DFT results

AgNa3Cl3Br (space group Pm-3m) | DD-r2SCANH | calculated band gap 5.1 eV
Cu5RhY6 (space group Cmmm) | r²SCAN | states at the Fermi level per eV per atom of its element (Y 4d) 0.78 | states at the Fermi level per eV per atom of its element (Rh 4d) 0.32 | states at the Fermi level per eV per atom of its element (Cu 3d) 0.12
WMo2Te2Se4 (space group P3m1) | r2SCAN+rVV10 | nearest neighbours (Mo–Se) 2.54 Å | nearest neighbours (W–Se) 2.55 Å | nearest neighbours (Mo–Te) 2.69 Å
Mo3SSe5 (space group Cm) | rev-vdW-DF2 | volume 20 Å³/atom
HgNa2O2 (space group I4/mmm), O vacancy | r2SCAN with HSE06 band edges (remark: further charges may be stable) | zero phonon line (electron capture at charge +1) 1.83 eV | relaxation energy (electron capture at charge +1) 0.52 eV | mean phonon energy (electron capture at charge +1) 39 meV | lower bound on the Huang Rhys factor (electron capture at charge +1) 13.3 | classical barrier to nonradiative capture (electron capture at charge +1) 0.83 eV | emission peak if radiative (electron capture at charge +1) 1.31 eV
HfPt2B2 (space group I4/mmm) | MACE-MPA-0 (machine-learned potential) | lowest optical phonon at the zone centre (negative if imaginary) 36.60 cm⁻¹
hexavanadium tridecaoxide (space group Cm) | r2SCAN+U | electrons per atom (filled shells, V 3d) 2.9 | band centre from the Fermi level (filled shells, V 3d) -4.48 eV | electrons per atom (filled shells, O 2p) 4.8 | band centre from the Fermi level (filled shells, O 2p) -4.40 eV
PdBiSbO6 (space group P-31c), free holes | r2SCAN with spin–orbit coupling (remark: The undoped crystal's own electrons and holes change the coefficient by 10 μV/K or more up to 10¹⁸ per cm³ at 900 K, and the second set's often at heavier doping and lower temperature too. Those values hang on the gap, and on giving electrons and holes the same relaxation time. r2SCAN usually makes a gap too narrow. HSE06 gives these bands a gap of 2.10 eV) | Seebeck coefficient at 300 K (doping 1e+18 per cm³) 702 μV/K | Seebeck coefficient at 300 K (doping 1e+19 per cm³) 504 μV/K | Seebeck coefficient at 300 K (doping 1e+20 per cm³) 306 μV/K | Seebeck coefficient at 300 K (doping 1e+21 per cm³) 110 μV/K
Co2Er3Ge4 (space group C2/m) | r²SCAN | energy of formation -0.7 eV/atom
zircon (ZrSiO4), complex of an Al-for-Si substitution and the O vacancy | HSE | binding energy (positive if they attract) (Al_Si(0) + v_O(+2) → Al_Si–v_O(+2)) 1.04 eV | binding energy (positive if they attract) (Al_Si(-1) + v_O(+2) → Al_Si–v_O(+1)) 1.06 eV | binding energy (positive if they attract) (Al_Si(-1) + v_O(+1) → Al_Si–v_O(0)) 0.84 eV | binding energy (positive if they attract) (Al_Si(-1) + v_O(0) → Al_Si–v_O(-1)) -0.18 eV | binding energy (positive if they attract) (Al_Si(-1) + v_O(-1) → Al_Si–v_O(-2)) -0.57 eV
LaAuCdSb2 (space group P3m1), on the lattice of LaAuZnSb2 | PET-MAD-S 1.6 (machine-learned potential) | lowest optical phonon at the zone centre (negative if imaginary) 23.20 cm⁻¹
Sn2Cu2Ca (space group C2/m), -1.5% uniaxial strain parallel to [001] | MACE-MPA-0 (machine-learned potential) (remark: without LO-TO splitting) | top optical phonon 200 cm-1
Zn4Pt5Ti (space group P4/mmm) | r²SCAN | largest spin moment within a sphere 0.64 μB
Pt5Rh4 (space group I4/mmm) | r²SCAN | bulk modulus 277 GPa
manganese titanate-II | r2SCAN+U | distance to the next valence band of its spin 0.00 eV
In4Au2Ca3 (space group C2/m) | r²SCAN (remark: metallic, and in good metals electrons carry most of the heat) | bulk over shear modulus 1.96 | longitudinal sound speed 3.49 km/s | transverse sound speed 1.92 km/s | mean sound speed 2.14 km/s | Debye temperature 218 K | minimum lattice thermal conductivity 0.47 W/(m K)